## monoclinic Co3IrSi8 (space group C2/m)
GGA-PBEsol results
cell volume (Z = 2): 315.3 Å³

## Re3WS4Se4 (space group P-6m2)
PBE+D3(BJ) results
cell volume: 216.5 Å³
number of formula units Z: 1

## monoclinic Ni3Sn4 (space group C2/m)
HSE results
cell volume (14 atoms): 246.1 Å³

## cubic Cu3NiSe4 (space group P-43m)
AM05 results
cell volume (8 atoms): 154.9 Å³

## BaCoF4 (space group I4/mcm)
r2SCAN+U results
cell volume (24 atoms): 400.1 Å³
volume per atom: 16.67 Å³

## trigonal In9LaMg2 (space group P-3m1)
GGA-PBE results
cell volume (Z = 1): 316.7 Å³

## orthorhombic AlBrH (space group Immm)
PET-MAD-S 1.6 (machine-learned potential) results
cell volume: 279.1 Å³
number of formula units Z: 4

## tetragonal KNa3Te2 (space group P-4m2)
AM05 results
cell volume: 215.1 Å³
number of formula units Z: 1

## tetragonal Ga2HgRhSr (space group P4/mmm)
GGA-PBEsol results
cell volume: 117.0 Å³
number of formula units Z: 1

## rhombohedral C2CaF6O6S2 (space group R-3)
SevenNet-0+D3(BJ) (machine-learned potential) results
cell volume (hexagonal axes): 787.8 Å³
number of formula units Z: 3

## orthorhombic Bi2La3Sr (space group Immm)
GGA-PBEsol results
cell volume: 404.5 Å³
number of atoms in the cell: 12

## rhombohedral AlO3Y (space group R32)
MACE-MPA-0+D3(BJ) (machine-learned potential) results
cell volume (hexagonal axes, 30 atoms): 345.3 Å³

## ZrCuGa (space group F-43m)
PET-OMat-S (machine-learned potential) results
cell volume (Z = 4): 215.1 Å³

## trigonal AgAl2Ti (space group P3m1)
LDA results
cell volume: 63.02 Å³
number of atoms in the cell: 4

## Hf3HgB4Bi (space group P3m1)
GGA-PBEsol results
cell volume: 128.9 Å³
number of formula units Z: 1

## orthorhombic As3Ba3NbO (space group Pnma)
r2SCAN+rVV10 results
cell volume (Z = 4): 1013 Å³